A neutral Ti vacancy (12-fold site) in Ti4Co7Ge3Si3 (#160) (simulation box of 34 atoms) was studied in LDA, where its density of states within about 0.4 eV of the Fermi energy equals 0.616 states/eV per atom.
A C atom occupying an O lattice site in Ba4In2O (#11) (substituted fraction x = 1/4) was studied in vdW-DF2, where its density of states within about 0.4 eV of the Fermi energy equals 0.795 states/eV per atom.
A Mn atom occupying a Ti lattice site (next to 9 Pd and 5 Ti) in Ti3Pd5 (#123) (substituted fraction x = 1/12) was studied in r²SCAN, where its density of states within about 0.4 eV of the Fermi energy equals 0.640 states/eV per atom, its spin polarization around the Fermi energy equals -1.67 %, its M_tot per cell equals 4.586 Bohr magnetons and its largest single-site spin moment (m_max) equals 4.218 Bohr magnetons.
Within PBEsol, Nb8Ru3Cu5 (#99) is found to have a density of states within about 0.4 eV of the Fermi energy of 0.774 states/eV per atom, a G_VRH of 52.95 GPa, a VRH Young's modulus of 146.3 GPa, a c11 of 309.8 GPa, a c12 of 141.8 GPa and a c13 of 170.1 GPa.